{"compound": "TiIr6Al5", "space_group": "Immm", "method": "r²SCAN", "modulus of elasticity in shear [GPa]": 123, "E-modulus [GPa]": 317, "Poisson ratio (ν)": 0.29, "crystal density [g/cm^3]": 13.5, "bulk modulus [GPa]": 248, "Ranganathan–Ostoja-Starzewski anisotropy index": 0.47}
{"compound": "NiPdSi2", "space_group": "P21/m", "method": "r²SCAN", "modulus of elasticity in shear [GPa]": 72.7, "E-modulus [GPa]": 191, "Poisson ratio (ν)": 0.32, "crystal density [g/cm^3]": 6.86, "bulk modulus [GPa]": 172, "Ranganathan–Ostoja-Starzewski anisotropy index": 1.3}